r2SCAN+U run on Cl6MgNaPu (P-31c, trigonal) finished: magnetic moment on the plutonium atom = 4.72 μB
r2SCAN meta-GGA run on Ni2PtZn (I-4m2, tetragonal) finished: magnetic moment on the platinum atom = 0.19 μB
r2SCAN+rVV10 run on C14H12CoN2O10 (P-1, triclinic) finished: magnetic moment on the nitrogen atom = 0.03 μB, magnetic moment on the cobalt atom = 2.60 μB
r2SCAN+U run on Li2SrUF8 (I-4) finished: magnetic moment on the uranium atom = 1.70 μB
r2SCAN meta-GGA run on Sr8MgIn2 (Immm) finished: magnetic moment on the magnesium atom = 0.05 μB
r2SCAN+U+rVV10 run on Cl8MnRbSn2 (P-1, triclinic) finished: magnetic moment on the manganese atom = 3.78 μB
r2SCAN meta-GGA run on CaFe4Si4Zr (P4/mmm, tetragonal) finished: magnetic moment on the zirconium atom = 0.08 μB, magnetic moment on the iron atom = 2.52 μB
r2SCAN meta-GGA run on MnPd5 (P-62m) finished: magnetic moment on the manganese atom = 4.23 μB
r2SCAN meta-GGA run on Na3Np2S6Y (C2/m, monoclinic) finished: magnetic moment on the neptunium atom = 3.63 μB
r2SCAN+U run on AmFeKO6Sr (F-43m, cubic) finished: magnetic moment on the iron atom = 3.79 μB, magnetic moment on the americium atom = 3.52 μB
r2SCAN meta-GGA run on Ga2Mn5V (I4/mmm, tetragonal) finished: magnetic moment on the vanadium atom = -2.04 μB, magnetic moment on the gallium atom = -0.12 μB
r2SCAN meta-GGA run on NaP2S6Yb (P-1, triclinic) finished: magnetic moment on the ytterbium atom = 0.68 μB